crystal, symmetry, theory, result
Sn2Zn5Se2Te5, R3m, r²SCAN, "volume of the unit cell (hexagonal axes, Z = 3) 1294 Å³"
Ge₂BiSbS₅, Cm, PET-OMat-S (machine-learned potential), unit-cell volume (18 atoms) 452.8 Å³
lead cadmium oxide (Pb₂CdO₃), I4/mmm, vdW-DF-C09, unit cell volume (Z = 2) 197.4 Å³
nickel copper zinc nitride (Ni₅CuZn₂N), P4/mmm, r²SCAN, conventional cell volume (Z = 1) 96.03 Å³
copper silicide (Cu₁₃Si₂), Cmcm, r²SCAN, cell volume V 691.2 Å³; number of formula units Z 4; volume per atom 11.52 Å³
CaAg₃Al₂ intermetallic, Cmmm, GGA-PBEsol, unit cell volume (12 atoms) 228.8 Å³
SrNi2As2, I4/mmm, GGA-PBEsol, unit-cell volume 171.2 Å³; number of atoms in the cell 10
MnCo intermetallic, Pm-3m, r²SCAN, cell volume 22.94 Å³; number of formula units Z 1
Zr2Cu2GeSiP2, P-4m2, r2SCAN+D3(BJ), unit cell volume (8 atoms) 121.3 Å³; volume per atom 15.16 Å³
MoSe4Cl, P-1, r2SCAN+rVV10, cell volume (Z = 2) 289.9 Å³; volume per atom 24.16 Å³
strontium lutetium copper telluride (SrLuCuTe₃), Cmcm, HSE, cell volume (24 atoms) 703.9 Å³; volume per atom 29.33 Å³
Rb3NaSe2, Ibam, r2SCAN+rVV10, unit cell volume 855.8 Å³; number of formula units Z 4; volume per atom 35.66 Å³